{"formula": "BeSnSb2", "sg": "I-42d", "xc": "r2SCAN+rVV10 shifted to the HSE06 gap", "theoretical absorption onset energy minus bandgap [eV]": 1.06, "direct absorption edge (α = 10 μm⁻¹) [eV]": 1.94, "α_dir(589 nm) [per μm]": 22, "ideal solar cell efficiency for a 0.5 μm thick absorber with direct absorption only [%]": 6.5}
{"formula": "Sr4SbBr5", "sg": "No. 71", "xc": "r2SCAN+rVV10 shifted to the HSE06 gap", "theoretical absorption onset energy minus bandgap [eV]": 0.02, "direct absorption edge (α = 10 μm⁻¹) [eV]": 3.33, "α_dir(589 nm) [per μm]": 1.2, "ideal solar cell efficiency for a 0.5 μm thick absorber with direct absorption only [%]": 20.2}